{"compound": "CaNi3AgB", "space_group": "P6/mmm", "system": "(0001) surface", "method": "the study of adsorption in the RPA (on RPBE's orbitals and structures)", "RPA energy of CO bound to a single surface atom minus that at its lowest-energy other site [eV]": -0.10}